tetragonal Ca2AgGaTe4 [I-42m, no. 121] (bands: hse06, direction: fastest, kelvin: 300, field: 20, length: 50, mass: 0.35) was studied in ensemble Monte Carlo (on r2SCAN's valleys corrected by HSE06, with an input set by hand) (remark: with an input chosen by hand, with the atoms held under strain), where its electron drift mobility in the field direction from Monte Carlo simulation equals 140 cm²/Vs.